Calculations on Ra2AcSbO6 (R-3) with r2SCAN yield a mean Bader basin volume (Ra) of 27.3 Å³, a mean Bader basin volume (Ac) of 20.2 Å³, a mean Bader basin volume (Sb) of 9.0 Å³ and a mean Bader basin volume (O) of 14.9 Å³.

With r2SCAN, we obtain for La2Mg6Zn3 (P-62m) a mean Bader basin volume (La) of 27.1 Å³ and a mean Bader basin volume (Zn) of 41.3 Å³.

With r2SCAN, we obtain for TmPdSn (P-62m) a mean Bader basin volume (Tm) of 15.8 Å³, a mean Bader basin volume (Pd) of 23.3 Å³ and a mean Bader basin volume (Sn) of 23.8 Å³.

With r2SCAN+rVV10, we obtain for BaAg2SiSe2S2 (C2) a mean Bader basin volume (Ag) of 21.6 Å³, a mean Bader basin volume (Ba) of 26.4 Å³, a mean Bader basin volume (Si) of 6.8 Å³, a mean Bader basin volume (Se) of 30.8 Å³ and a mean Bader basin volume (S) of 27.8 Å³.